First-principles data

Crystal	Symmetry	Functional	Result
ZrTi5Pd6	No. 65	r²SCAN	energy above the convex hull 57 meV atom⁻¹; cohesive energy 5.02 eV per atom; electronic DOS g(EF) 0.86 per eV per atom; unrenormalised electronic heat capacity coefficient 24.5 mJ/(mol K²); mass density 8.42 g/cc
Mg2Co5B4	Fmmm	r²SCAN	energy above the convex hull 33 meV atom⁻¹; cohesive energy 4.90 eV per atom; electronic DOS g(EF) 0.23 per eV per atom; unrenormalised electronic heat capacity coefficient 5.9 mJ/(mol K²); mass density 5.74 g/cc
MnNiRhGe	No. 119	r²SCAN	energy above the convex hull 38 meV atom⁻¹; cohesive energy 4.71 eV per atom; electronic DOS g(EF) 0.38 per eV per atom; unrenormalised electronic heat capacity coefficient 3.56 mJ/(mol K²); mass density 9.28 g/cc
PtPd4Ni4	No. 139	PBEsol+DMFT	coefficient of the T-linear term in the electronic heat capacity 107.28 mJ/(mol K²)
CoNiCu10	No. 12	PBEsol+DMFT	coefficient of the T-linear term in the electronic heat capacity 45.31 mJ/(mol K²)
YHf2B6	No. 191	PET-OMAD-S (machine-learned potential)	lowest zone-centre optic mode frequency (negative when imaginary) 148.4 cm^-1; directionally averaged linear coefficient of thermal expansion (CTE) at 300 K 6.283 ×10⁻⁶ K⁻¹; Grüneisen coefficient at a temperature of 300 K 1.428; constant-pressure heat capacity (Cp) at 300 K 154.26 J/(mol K); S at 298.15 K 133.92 J/(mol K)
Sn2IrO6	No. 31	PET-OMat, harmonic, at constant volume, on a structure that the potential relaxed and DFT didn't	harmonic phonon heat capacity at 298 K calculated with a machine-learned potential 167.4 J/(mol K)
Y3AlTe	No. 12	r²SCAN+rVV10	energy above the convex hull 105 meV atom⁻¹; cohesive energy 4.63 eV per atom; electronic DOS g(EF) 0.47 per eV per atom; unrenormalised electronic heat capacity coefficient 5.55 mJ/(mol K²); mass density 4.87 g/cc; formation enthalpy with spin-orbit coupling -0.767 eV per atom
Ni3PdO6	R3	r²SCAN+U	heat capacity Cv at 50 K 13 J/(mol K); heat capacity Cv at 100 K 56 J/(mol K); heat capacity Cv at 200 K 136 J/(mol K); heat capacity Cv at 298 K 183 J/(mol K); heat capacity Cv at 600 K 229 J/(mol K); heat capacity Cv at 1000 K 242 J/(mol K)
VPdPt2	P4/mmm	PBEsol+DMFT	coefficient of the T-linear term in the electronic heat capacity 42.12 mJ/(mol K²)
Ti5Pt2C3	R-3m	r²SCAN	energy above the convex hull 59 meV atom⁻¹; cohesive energy 6.70 eV per atom; electronic DOS g(EF) 0.67 per eV per atom; unrenormalised electronic heat capacity coefficient 15.9 mJ/(mol K²); mass density 8.83 g/cc; formation enthalpy with spin-orbit coupling -0.931 eV per atom
TaO	No. 221	r²SCAN	energy above the convex hull 23 meV atom⁻¹; cohesive energy 7.56 eV per atom; electronic DOS g(EF) 0.27 per eV per atom; unrenormalised electronic heat capacity coefficient 1.26 mJ/(mol K²); mass density 13.17 g/cc; formation enthalpy with spin-orbit coupling -2.155 eV per atom